formula & symmetry & method & remark & K/G & longitudinal wave speed c$_{L}$ [km/s] & transverse acoustic velocity [km/s] & mean sound velocity v$_{m}$ [km/s] & θ$_{D}$ [K] & κ$_{L}$,min [W/(m K)] \\
\hline
Mn$_{2}$FeReO$_{6}$ & P2$_{1}$/c & r²SCAN+U & - & 2.50 & 5.83 & 2.97 & 3.33 & 449 & 1.3 \\
Pd$_{4}$Cu$_{3}$Zn & I4/mmm & r²SCAN & metallic, and in good metals electrons carry most of the heat & 2.96 & 4.84 & 2.34 & 2.63 & 329 & 0.94 \\